Li$_{3}$RuO$_{4}$ [#13] by r²SCAN => site magnetic moment (max.) 1.44 μB, saturation magnetisation μ_0M_s 0.00 T, energy of the lowest non-ferromagnetic order relative to the ferromagnetic state -28 meV per magnetic atom
Sr$_{10}$La$_{2}$Cu$_{3}$O$_{6}$N$_{6}$ [#71] by r²SCAN (remark: the magnetic order is undecided) => site magnetic moment (max.) 0.16 μB, saturation magnetisation μ_0M_s 0.02 T, unsigned degree of spin polarisation at E$_{F}$ 79 %, energy of the lowest non-ferromagnetic order relative to the ferromagnetic state 1 meV per magnetic atom
NiVBr$_{6}$ [#162] by HSE => calculated band gap 1.43 eV
Ba2AuIn3 [Cm], at 8 GPa by HSE => lowest zone-center optical phonon frequency (negative if imaginary) 59.38 cm⁻¹
WRh$_{3}$ [#221] by GGA-PBEsol => calculated band gap 0.00 eV
InGaAl5N7 [R3m] by mTASK => CBM effective mass 0.40 m_0
AgGeIrO$_{6}$ [#15] by r²SCAN => shear elastic modulus 43.7 GPa, modulus of elasticity 116 GPa, Poisson's ratio 0.33, volumetric mass density 7.52 g/cm^3, bulk modulus −V(∂P/∂V) 95.1 GPa, universal anisotropy 1.8
thorium tritelluride (ThTe$_{3}$) [#11] by r²SCAN with spin–orbit coupling => hole-band spin splitting 0.00 meV, spin-splitting parameter α of the valence band 0.00 eV Å, energy separation of the spin-split conduction bands 0.00 meV, linear spin-splitting coefficient of the conduction band 0.00 eV Å
cubic ErAs (100)/tetragonal Ca$_{4}$Bi$_{2}$O (001) interface by r²SCAN+rVV10 => closest atomic contact across the interface 3.00 angstrom, interface dipole 0.470 eV
HfMnRuRh [#216] by GGA-PBEsol => net magnetic moment μ 1.04 Bohr magnetons per atom
iodine pentachloride (ICl$_{5}$) [#6] by r²SCAN+rVV10 => DOS at the Fermi level 0.29 per eV per atom
Be$_{2}$GeSiN$_{4}$ [#82] by r²SCAN => powder SHG coefficient 2.39 pm/V, maximum second-order NLO coefficient d for co-polarized fundamental and SH waves 3.27 pm/V, Miller's rule coefficient Δ 0.051 pm/V
Pb$_{4}$HfTi$_{3}$O$_{12}$ [#160], (10-11) face by r²SCAN => surface formation energy 1.04 J/m2
RbYbBr$_{3}$ [#62] by r²SCAN with spin–orbit coupling => hole-band spin splitting 0.00 meV, spin-splitting parameter α of the valence band 0.00 eV Å, energy separation of the spin-split conduction bands 0.00 meV, linear spin-splitting coefficient of the conduction band 0.00 eV Å
CaLaFe2O6 [Pmn21], (010) surface, ending in 2 O over Ca by r²SCAN => surface formation energy 0.99 J/m2
Ca$_{2}$Mg$_{3}$Zn$_{4}$ [#64] by r²SCAN => mean atoms-in-molecules (AIM) charge on Ca 1.31 e, mean atoms-in-molecules (AIM) charge on Mg 1.29 e, mean atoms-in-molecules (AIM) charge on Zn -1.62 e
TiNbZn2 [P4/mmm] by r²SCAN => 3d-projected local density of states at the Fermi level per eV per titanium atom 1.21, 4d-projected local density of states at the Fermi level per eV per niobium atom 0.78, 3d-projected local density of states at the Fermi level per eV per zinc atom 0.017
LaYO3 [C2] by r²SCAN => centre of the most intense infrared absorption band 274 cm⁻¹, I$_{IR}$ of the strongest band 710 km/mol, sum of IR intensities 4428 km/mol, highest longitudinal-optic (LO) polar mode frequency 580 cm⁻¹
I41/amd Mo2N(001) on P42/mnm GeO2(110), fit 2 by r²SCAN+rVV10 (remark: this method failed a lab check: work of separation) => W$_{sep}$ 2.38 J/m2
Ba2SrPbS4 [P2/m] by r²SCAN => lowest zone-center optical phonon frequency (negative if imaginary) 29.23 cm⁻¹, ⟨ε$_{∞}$⟩ 5.427, n$_{avg}$ (long-wavelength limit, mean over directions) 2.330
NiAs-type magnesium telluride, Li replacing Mg by a hydrogen-like model (on r²SCAN+rVV10's band mass) (remark: a hydrogen-like estimate) => acceptor ionization energy ΔE$_{A}$ from the valence band edge 0.02 eV, energy separation between the deepest defect level and the nearest band edge 0.02 eV
InCuS [#166] by r²SCAN => mean atomic volume 22.4 Å³/atom
Sc$_{2}$AuAl$_{3}$ [#194], (10-10) face, d$_{slab}$ = 9.3 Å by HSE => vacuum work function 3.49 eV
Fe$_{5}$CoGa$_{2}$ [#55] by r²SCAN+DMFT at 600 K with a fixed double counting => percentage of magnetic-ion-derived states at the poorer edge of the DMFT gap E$_{g}$, reported as 0 if E$_{g}$ is zero or set by a wide band 0.00 %, mean long-time local moment on iron in dynamical mean-field theory 1.78 μB
LaRhAuSn$_{2}$ [#129] by r²SCAN => absorptive part of the interband relative permittivity at 3 eV 8.8, absorptive part of the interband relative permittivity at 5 eV 7.3
YPdZnGa2 [I-4m2] by MACE-MPA-0 (machine-learned potential) => heat of formation -0.63 eV/atom
Cu$_{3}$In$_{2}$GaSe$_{6}$ [#5], (20-1) face, terminated by 3 Se, with Cu$_{3}$InGa$_{2}$ beneath, from the bulk band edges by HSE => conduction band minimum below the vacuum level 4.66 eV
Rb$_{4}$Re$_{2}$O$_{9}$ [#4] by r²SCAN0 => calculated smallest direct band-gap energy E$_{g}$,dir 5.05 eV, volumetric mass density 4.73 g/cm^3, signed distance to the hull of all other phases (positive above) 33 meV/atom
TaMo$_{3}$ [#71], applied [010]–[001] shear of +1.5% by EAM (force field) => lowest zone-center optical phonon frequency (negative if imaginary) 138.2 cm⁻¹
4H-silicon carbide, complex of N replacing C and a vacant Si site by HSE (remark: N_C–v_Si can rearrange into a lower defect; v_Si can rearrange into a lower defect) => pairing energy for E$_{F}$ at the VBM (positive if bound) 0.48 eV, pairing energy for E$_{F}$ at midgap (positive if bound) 1.86 eV, pairing energy for neutral pair from neutral constituents (positive if bound) 3.59 eV
Y$_{3}$Ge$_{6}$N$_{11}$ [#100] by r²SCAN => energy above hull (E$_{hull}$) 34 meV/atom, cohesive energy 5.08 eV/atom, volumetric mass density 5.29 g/cm^3
Sr$_{3}$Zn$_{3}$In [#12] by r²SCAN => resistivity × MFP, worst axis 53.8 ×10⁻¹⁶ Ω m², current spin polarization 5 %